Calculated properties

We ran DFT (PBE) on orthorhombic NiSi in Pnma and found that its cell volume is 97.76 Å³ and its number of atoms in the cell is 8.

We ran DFT (r2SCAN) on monoclinic Cu2Ta4O11 in C2/c and found that its volume of the conventional unit cell is 835.7 Å³ and its number of atoms in the cell is 68.